Calculated properties

| compound | space group | system | theory | HSE06 acceptor ionisation energy of the defect, measured from the top of the valence band [eV] | min(ET − EV, EC − ET) for the deepest defect level in HSE06 [eV] | HSE06 dopant donor ionization energy EC − ED [eV] |
|---|---|---|---|---|---|---|
| γ-Ba4Ta2O9 | P63/m | oxygen-site fluorine (F_O) | the study of a defect in HSE06 (on r2SCAN's structures) | 5.06 | 0.64 | 0.64 |